Simulation summary

formula  symmetry  method  result
Zn2IrBaGe  P4/mmm  DFT-r2SCAN  N_5d(EF) of Ba in states/(eV·Ba atom) 1.24; N_5d(EF) of Ir in states/(eV·Ir atom) 0.63; N_3d(EF) of Zn in states/(eV·Zn atom) 0.007; N_4s(EF) of Ge in states/(eV·Ge atom) 0.013; N_4p(EF) of Ge in states/(eV·Ge atom) 0.47
NiFeYGe2  I-4m2  DFT-r2SCAN  N_4d(EF) of Y in states/(eV·Y atom) 0.61; N_3d(EF) of Fe in states/(eV·Fe atom) 1.28; N_3d(EF) of Ni in states/(eV·Ni atom) 0.53; N_4s(EF) of Ge in states/(eV·Ge atom) 0.022; N_4p(EF) of Ge in states/(eV·Ge atom) 0.20
Sr2InGa2  C2/m  DFT-r2SCAN  N_4d(EF) of Sr in states/(eV·Sr atom) 0.39; N_5s(EF) of In in states/(eV·In atom) 0.014; N_5p(EF) of In in states/(eV·In atom) 0.23; N_4s(EF) of Ga in states/(eV·Ga atom) 0.019; N_4p(EF) of Ga in states/(eV·Ga atom) 0.55
W3Nb2Ta  P4/mmm  DFT-r2SCAN  N_5d(EF) of Ta in states/(eV·Ta atom) 0.47; N_4d(EF) of Nb in states/(eV·Nb atom) 0.47; N_5d(EF) of W in states/(eV·W atom) 0.63
BiAuPd4  C2/m  DFT-r2SCAN  N_4d(EF) of Pd in states/(eV·Pd atom) 0.34; N_5d(EF) of Au in states/(eV·Au atom) 0.15; N_6s(EF) of Bi in states/(eV·Bi atom) 0.10; N_6p(EF) of Bi in states/(eV·Bi atom) 0.50
Ir6ZrY5  Immm  DFT-r2SCAN  N_4d(EF) of Y in states/(eV·Y atom) 0.17; N_4d(EF) of Zr in states/(eV·Zr atom) 0.26; N_5d(EF) of Ir in states/(eV·Ir atom) 0.42
In2Cu3Ba  Cmcm  DFT-r2SCAN  N_5d(EF) of Ba in states/(eV·Ba atom) 0.60; N_3d(EF) of Cu in states/(eV·Cu atom) 0.098; N_5s(EF) of In in states/(eV·In atom) 0.056; N_5p(EF) of In in states/(eV·In atom) 0.60
PtPd2Y5  I4/mcm  DFT-r2SCAN  N_4d(EF) of Y in states/(eV·Y atom) 1.22; N_4d(EF) of Pd in states/(eV·Pd atom) 0.15; N_5d(EF) of Pt in states/(eV·Pt atom) 0.20